KTi4C2O3 (space group R-3m) / r2SCAN / cell volume V (hexagonal axes, 30 atoms): 327.0 Å³
NbMo₃ (space group No. 65) / WC / unit cell volume: 127.9 Å³ / number of formula units Z: 2 / volume per atom: 15.98 Å³
Ga2Al5Bi7 (space group R3m) / PET-OMat-S (machine-learned potential) / volume of the conventional unit cell (hexagonal axes): 1415 Å³ / number of atoms in the cell: 42
FeBSe3 (space group P-3m1) / r2SCAN+rVV10 / unit cell volume (10 atoms): 179.5 Å³
titanium aluminum carbide 312 MAX phase / r2SCAN / cell volume V (Z = 2): 152.0 Å³
CsAg2CeCl6 (space group R3) / PBE0 / volume of the conventional unit cell (hexagonal axes, 30 atoms): 912.9 Å³
ThCo₂Si₂ (space group No. 139) / r2SCAN / unit cell volume: 156.5 Å³ / number of formula units Z: 2
Ga3V3N8 (space group P-6) / LDA / cell volume V: 176.7 Å³ / number of formula units Z: 1
Mn₅Si₃ (space group No. 65) / r2SCAN / unit cell volume (16 atoms): 192.5 Å³
NaInTe₂ (space group No. 166) / PBEsol / conventional cell volume (hexagonal axes, 12 atoms): 356.0 Å³
AlIn₃N₄ (space group No. 8) / LDA / unit cell volume (16 atoms): 220.7 Å³ / volume per atom: 13.79 Å³
TiSn₃S₄Te₄ (space group No. 12) / PBEsol / conventional cell volume (24 atoms): 643.3 Å³
CoPd (space group No. 227) / MEAM (force field) / unit-cell volume (32 atoms): 418.4 Å³
Mg₃SiO (space group No. 74) / PBEsol / volume of the conventional unit cell (Z = 4): 293.7 Å³
CaZnGe (space group No. 129) / HSE06 / conventional cell volume (6 atoms): 128.4 Å³
La₂Pd₂O₃N (space group No. 69) / PBEsol / volume of the conventional unit cell (Z = 4): 445.7 Å³ / volume per atom: 13.93 Å³